Computed values

Compound; Symmetry; Theory; Result
RbPuTe4; P4/nbm; r2SCAN+rVV10; "EFG V_zz (Rb) -1.80 ×10²¹ V/m²; asymmetry parameter η of the Rb EFG tensor 0.01; Rb quadrupolar coupling constant C_Q (absolute value) 5.82 MHz; position of the highest-frequency peak in the rubidium NQR spectrum 2.91 MHz; EFG V_zz (Te) 70.8 ×10²¹ V/m²; asymmetry parameter η of the Te EFG tensor 0.24"
MnZrBr6; P-31c; r2SCAN+U+rVV10; "EFG V_zz (Mn) 0.062 ×10²¹ V/m²; asymmetry parameter η of the Mn EFG tensor 0.00; Mn quadrupolar coupling constant C_Q (absolute value) 0.493 MHz; position of the highest-frequency peak in the manganese NQR spectrum 0.148 MHz; EFG V_zz (Zr) -0.189 ×10²¹ V/m²; asymmetry parameter η of the Zr EFG tensor 0.00"
Ti5TaRu4; P4/mmm; r²SCAN; "EFG V_zz (Ta) 10.6 ×10²¹ V/m²; asymmetry parameter η of the Ta EFG tensor 0.00; Ta quadrupolar coupling constant C_Q (absolute value) 815 MHz; position of the highest-frequency peak in the tantalum NQR spectrum 175 MHz"
Ba2Ni5Ge4; C2/m; r²SCAN; "EFG V_zz (Ba) -7.29 ×10²¹ V/m²; asymmetry parameter η of the Ba EFG tensor 0.40; Ba quadrupolar coupling constant C_Q (absolute value) 41.6 MHz; position of the highest-frequency peak in the barium NQR spectrum 21.4 MHz"
Rb2FeI4; P21; r2SCAN+U+rVV10; "EFG V_zz (Fe) 19.1 ×10²¹ V/m²; asymmetry parameter η of the Fe EFG tensor 0.05"
BiCdSe2Br; Pnma; r2SCAN+rVV10; "EFG V_zz (Bi) -26.6 ×10²¹ V/m²; asymmetry parameter η of the Bi EFG tensor 0.04; Bi quadrupolar coupling constant C_Q (absolute value) 272 MHz; position of the highest-frequency peak in the bismuth NQR spectrum 45.3 MHz; EFG V_zz (Cd) -6.43 ×10²¹ V/m²; asymmetry parameter η of the Cd EFG tensor 0.21"
Y3Ni2Ir7; R-3m; r²SCAN; "EFG V_zz (Ni) -0.68 ×10²¹ V/m²; asymmetry parameter η of the Ni EFG tensor 0.00; Ni quadrupolar coupling constant C_Q (absolute value) 2.66 MHz; position of the highest-frequency peak in the nickel NQR spectrum 1.33 MHz"
C10H4F2I2N2; C2/c; r2SCAN+rVV10; "EFG V_zz (N) -8.15 ×10²¹ V/m²; asymmetry parameter η of the N EFG tensor 0.07; N quadrupolar coupling constant C_Q (absolute value) 4.03 MHz; position of the highest-frequency peak in the nitrogen NQR spectrum 3.09 MHz; EFG V_zz (I) 119 ×10²¹ V/m²; asymmetry parameter η of the I EFG tensor 0.14"